RuAl2Si (P63/mmc) by PET-MAD, harmonic, on a structure that the potential relaxed and DFT didn't -> upper-to-lower edge frequency ratio of the lowest phonon band gap (machine-learning potential, 1 if no gap) 1, ZPE (MLIP) 48.1 meV per atom, vibrational entropy at 298 K from a machine-learning potential 92.8 J/(mol K)
Y₂Ge (Cmcm) by a learned potential, harmonic, on a structure that the potential relaxed and DFT didn't -> upper-to-lower edge frequency ratio of the lowest phonon band gap (machine-learning potential, 1 if no gap) 1, ZPE (MLIP) 24.8 meV per atom, vibrational entropy at 298 K from a machine-learning potential 115.5 J/(mol K)
Ir₂SrBa₂O₉ (P6₃/mmc) by a learned potential, harmonic, on a structure that the potential relaxed and DFT didn't -> upper-to-lower edge frequency ratio of the lowest phonon band gap (machine-learning potential, 1 if no gap) 1.1, ZPE (MLIP) 58.3 meV per atom, vibrational entropy at 298 K from a machine-learning potential 343 J/(mol K)
Sn₄Al₂Ru (C2) by PET-MAD, harmonic, on a structure that the potential relaxed and DFT didn't -> upper-to-lower edge frequency ratio of the lowest phonon band gap (machine-learning potential, 1 if no gap) 1, ZPE (MLIP) 32.8 meV per atom, vibrational entropy at 298 K from a machine-learning potential 246.4 J/(mol K)
Al₂Mg₂LiPTe₄ (P2₁) by a learned potential, harmonic, on a structure that the potential relaxed and DFT didn't -> upper-to-lower edge frequency ratio of the lowest phonon band gap (machine-learning potential, 1 if no gap) 1.15, ZPE (MLIP) 38.1 meV per atom, vibrational entropy at 298 K from a machine-learning potential 327 J/(mol K)
W3Sn2 (P-3m1) by PET-MAD, harmonic, on a structure that the potential relaxed and DFT didn't -> upper-to-lower edge frequency ratio of the lowest phonon band gap (machine-learning potential, 1 if no gap) 1, ZPE (MLIP) 25.5 meV per atom, vibrational entropy at 298 K from a machine-learning potential 192.0 J/(mol K)
Ag₂SiO₃ (silver metasilicate) (Cmc2₁) by a learned potential, harmonic, on a structure that the potential relaxed and DFT didn't -> upper-to-lower edge frequency ratio of the lowest phonon band gap (machine-learning potential, 1 if no gap) 1.04, ZPE (MLIP) 67.0 meV per atom, vibrational entropy at 298 K from a machine-learning potential 166.8 J/(mol K) [experiment: Ag2SiO3 (P212121): standard entropy = 177.49 J/(mol K)]
Pd₂CaBaO₅ (P2₁) by PET-MAD, harmonic, on a structure that the potential relaxed and DFT didn't -> upper-to-lower edge frequency ratio of the lowest phonon band gap (machine-learning potential, 1 if no gap) 1, ZPE (MLIP) 56.4 meV per atom, vibrational entropy at 298 K from a machine-learning potential 209.7 J/(mol K)
Ta₂Si₄O₁₃ (P321) by a learned potential, harmonic, on a structure that the potential relaxed and DFT didn't -> upper-to-lower edge frequency ratio of the lowest phonon band gap (machine-learning potential, 1 if no gap) 1.19, ZPE (MLIP) 93.5 meV per atom, vibrational entropy at 298 K from a machine-learning potential 310 J/(mol K)
Sr7Mg4Cd13As16 (P3m1), element: Mg by a learned potential, harmonic, on a structure that the potential relaxed and DFT didn't -> upper-to-lower edge frequency ratio of the lowest phonon band gap (machine-learning potential, 1 if no gap) 1.07, ZPE (MLIP) 24.4 meV per atom, vibrational entropy at 298 K from a machine-learning potential 1588 J/(mol K), MLIP-predicted mean magnesium phonon frequency 185 cm^-1, one-dimensional root-mean-square displacement of magnesium at 298 K (MLIP) 0.181 Å
IrRu₇B₁₆ (Imm2) by a learned potential, harmonic, on a structure that the potential relaxed and DFT didn't -> upper-to-lower edge frequency ratio of the lowest phonon band gap (machine-learning potential, 1 if no gap) 1.45, ZPE (MLIP) 87.6 meV per atom, vibrational entropy at 298 K from a machine-learning potential 324 J/(mol K)
Cu₅Si₃ (P2₁/m) by PET-MAD, harmonic, on a structure that the potential relaxed and DFT didn't -> upper-to-lower edge frequency ratio of the lowest phonon band gap (machine-learning potential, 1 if no gap) 1, ZPE (MLIP) 39.3 meV per atom, vibrational entropy at 298 K from a machine-learning potential 226.4 J/(mol K)